Computed values

r2SCAN run on OsAg6F12 (space group R-3, No. 148) finished: net magnetic moment = 0.00 μB/formula unit
HSEsol run on Pt2FeW (space group P4/mmm, No. 123) (remark: other calculations of this phase find no net moment) finished: net magnetic moment = 3.55 μB per formula unit
r2SCAN run on MnCo3 (space group Pm-3m) finished: net magnetic moment = 9.04 μB per formula unit
r²SCAN+rVV10 run on Sr2H2IBr (space group P4mm, No. 99) finished: total magnetization = 0.00 μB per formula unit
r²SCAN+rVV10 run on MnS2 (manganese disulfide) (space group P-3m1, No. 164) finished: total magnetic moment = 0.00 μB/formula unit
HSEsol run on Ca4Mg3Zn8Os(CO3)16 (space group R-3) finished: total spin moment = 0.00 μB/formula unit
PBEsol run on Heusler Ni2MnSn (space group Fm-3m) finished: total magnetization = 3.94 μB per formula unit
r2SCAN run on Be4ZrN4 (space group I4/m) finished: magnetic moment = 0.00 μB per formula unit
r2SCAN run on K6AmO6 (space group R-3) finished: net magnetic moment = 3.00 μB/formula unit
r2SCAN run on Mn7Hg3Sr2O14 (space group C2/m, No. 12) (remark: another spin order may be lower) finished: total magnetic moment = 26.94 μB per formula unit
r²SCAN+rVV10 run on Bi2Zn2Rb (space group I4/mmm, No. 139) finished: total magnetization = 0.00 μB per formula unit
r²SCAN0 run on Zn8GaTi7F48 (space group R-3) (remark: the magnetic order is undecided) finished: total magnetic moment per formula unit = 1.00 μB